[LDA] Pb4SnSe5 (I4/mmm): unit-cell volume = 541.3 Å³, number of atoms in the cell = 20
[r²SCAN] IrFeSr₂O₆ (C2/m): unit-cell volume = 500.8 Å³, number of atoms in the cell = 40
[r²SCAN] TaLi₄O₄ (I4/m): unit-cell volume = 190.1 Å³, number of atoms in the cell = 18
[BLYP] B2 HfIr (Pm-3m): unit-cell volume (Z = 1) = 36.74 Å³, volume per atom = 18.37 Å³
[r2SCAN+U] Mn₂O₅P (Pnma): unit-cell volume = 379.2 Å³, number of formula units Z = 4, volume per atom = 11.85 Å³
[PET-OMAD-S (machine-learned potential)] Ti2Co3Ir (R-3m): unit-cell volume (hexagonal axes) = 227.8 Å³, number of atoms in the cell = 18
[BEEF-vdW] monoclinic diboron trisulfide: unit-cell volume (40 atoms) = 910.8 Å³
[MACE-MPA-0 (machine-learned potential)] Ag₂LuLiP₂ (P-3m1): unit-cell volume = 103.8 Å³, number of formula units Z = 1, volume per atom = 17.30 Å³